DFT results

With r2SCAN, we obtain for Se_Te (4-fold site) in monoclinic Tl2Te3 [C2/m] (1 in 18) (remark: doubtful) a substitutional energy of 0.23 eV.
With r2SCAN, we obtain for tetragonal CsPb2F5 [I4/mmm] (-0.8% uniaxial strain along [100]) a wavenumber of the lowest-lying optical phonon at the Brillouin zone centre (negative if imaginary) of 52.37 1/cm, a mean high-frequency relative permittivity of 3.126 and a mean long-wavelength refractive index of 1.768.
With r2SCAN, we obtain for tetragonal SrMg2PtSn [I4mm] an Im ε_inter at ħω = 3 eV of 9.0 and an Im ε_inter at ħω = 5 eV of 4.9.
With CAM-B3LYP, we obtain for tetragonal NaAgGaAlO4 [I-4] a theoretical bandgap of 6.01 eV.
With r²SCAN+rVV10, we obtain for two-layer InSb2S4Cl a work of adhesion (W_ad) of 0.402 J m⁻², a tangential stiffness of 17.9 GPa/nm and a vertical gap between the layers' outermost atomic centres of 1.75 Å.
With r²SCAN+rVV10, we obtain for amorphous Ge–As–Se (7 at.% Ge, 31 at.% As and 62 at.% Se) (remark: a learned potential made the glass) a density d of 4.29 g/cm3.
Calculations on the 119Sn Mössbauer spectrum of monoclinic Ca3Pd3Sn8 [C2/m] with r2SCAN yield an average isomer shift relative to CaSnO3 or SnO2 of 2.26 mm/s.
Calculations on rhombohedral Na4SrSi3O9 [R32] with HSE06 yield a theoretical smallest valence-to-conduction band separation at the same k-point of 6.06 eV and a theoretical band gap with SOC of 6.05 eV.
Calculations on monoclinic Ni(IO3)2·4H2O [P21/c] with r²SCAN+rVV10 yield a magnetic moment per atom of 0.10 Bohr magnetons per atom.
With r2SCAN, we obtain for monoclinic BaBi2Ga2O7 [C2] a ΔE_hull of 41 meV atom⁻¹, an atomization energy per atom of 4.61 eV per atom, a ρ_calc of 6.25 g/cm3 and a DFT+SOC formation energy of -1.863 eV per atom.
Calculations on Al7BN8 [Cm] with r2SCAN yield a pressure coefficient dω/dp of the highest optical phonon of 3.8 cm-1/GPa, a Grueneisen coefficient of the highest-lying vibrational mode of 1.03, a lowest mode Grüneisen constant from 50 cm-1 upwards of -0.25 and a B_0 of 221 GPa.
With r²SCAN+rVV10, we obtain for a RbErS2(10-14)/rhombohedral BaTiO3(11-20) junction an ideal work of separation (W_sep) of 0.97 J m⁻², a shortest interatomic distance across the interface of 2.17 Å and a potential step due to the interface dipole of 0.04 eV.
Calculations on orthorhombic NbPtGe(210) [Pnma] (outermost layer Ge, subsurface Nb) with r2SCAN yield a surface energy γ of 1.46 J m⁻².
Calculations on rhombohedral Ni2MnSnO6 [R3] with HSE06 yield a theoretical smallest valence-to-conduction band separation at the same k-point of 2.59 eV and a theoretical band gap with SOC of 2.37 eV.
With PBEsol, we obtain for monoclinic SnZnSe2 [Cm] a volume per atom of 27.0 A^3/atom.
With r²SCAN+U, we obtain for monoclinic LiNiOF2 [P21/c] a ΔE_hull of 121 meV atom⁻¹ and a ρ_calc of 4.14 g/cm3.